First-principles data

Nb4BC7 [P-6m2]; MS-B86bl; conventional cell volume 109.1 Å³; number of atoms in the cell 12
Ba4Bi3HgO12 [R-3c]; DFT-PBEsol; conventional cell volume (hexagonal axes) 1907 Å³; number of atoms in the cell 120
Zr8MoWGe6 [I-42m]; BEEF-vdW; conventional cell volume 597.3 Å³; number of formula units Z 2
BaCuTeF [P4/nmm]; DFT-PBE; conventional cell volume 187.5 Å³; number of formula units Z 2
Y2CuGe4O12 [P-1]; r²SCAN+U; conventional cell volume 251.2 Å³; number of atoms in the cell 19; volume per atom 13.22 Å³
Li2BaSbP [I4mm]; DFT-r2SCAN; conventional cell volume 235.4 Å³; number of atoms in the cell 10
La2Th2TlSb3 [P4/mmm]; r²SCAN+rVV10; conventional cell volume (8 atoms) 266.5 Å³; volume per atom 33.31 Å³
YScSe2 [R3m]; DFT-PBEsol; conventional cell volume (hexagonal axes) 257.5 Å³; number of atoms in the cell 12; volume per atom 21.46 Å³
Hf2TiN [C2221]; DFT-r2SCAN; conventional cell volume 259.2 Å³; number of formula units Z 4; volume per atom 16.20 Å³
Rb4AcNp3O12 [Im-3m]; DFT-r2SCAN; conventional cell volume 679.2 Å³; number of atoms in the cell 40
TaSiICl7 [Pm]; r²SCAN+rVV10; conventional cell volume (20 atoms) 589.6 Å³
Zr4Ti2BSb2 [Amm2]; DFT-PBEsol; conventional cell volume 337.7 Å³; number of formula units Z 2